formula & space group & functional & result \\
\hline
hexagonal YbC6 & P63/mmc, No. 194 & r2SCAN meta-GGA & Vzz(C) 0.32 ×10²¹ V/m²; asymmetry parameter η of the C EFG tensor 0.23 \\
orthorhombic CsTlZnF6 & Imma, No. 74 & r2SCAN meta-GGA & Vzz(Cs) -1.77 ×10²¹ V/m²; asymmetry parameter η of the Cs EFG tensor 0.24; magnitude of e²qQ/h at the Cs site 0.147 MHz; highest nuclear quadrupole resonance frequency of cesium 0.031 MHz; Vzz(Tl) -14.7 ×10²¹ V/m²; asymmetry parameter η of the Tl EFG tensor 0.81 \\